Computed values

r²SCAN gives a neutral barium vacancy in rhombohedral BaPtAl₂ [R3m] (32-atom supercell) a mean outward shift of the defect site's first shell of neighbours of -0.019 Å and a largest shift of a host atom of 0.908 Å.
r²SCAN predicts that a neutral gallium vacancy (site 1 of 2) in rhombohedral Ga₄Al₃As₇ [R3] (56-atom supercell) has a mean outward shift of the defect site's first shell of neighbours of -0.187 Å and a largest shift of a host atom of 0.196 Å.